Task: estimate the r²SCAN result for hexagonal Co3Be5B [P-62m].
Answer: cell volume 72.90 Å³ and number of atoms in the cell 9

Task: estimate the PET-MAD-S 1.6 (machine-learned potential) result for Cu3Se2 [R32].
Answer: unit cell volume (hexagonal axes, 15 atoms) 251.7 Å³ and volume per atom 16.78 Å³

Q: What does PET-OMAD-S+D3(BJ) (machine-learned potential) give for zinc-blende AlAs [F-43m]?
A: The volume of the conventional unit cell (8 atoms) is 178.0 Å³ and the volume per atom is 22.25 Å³.

Task: estimate the PBEsol result for tetragonal Mg2Sc2Pd5Pt7 [I-42m].
Answer: unit cell volume 484.7 Å³ and number of formula units Z 2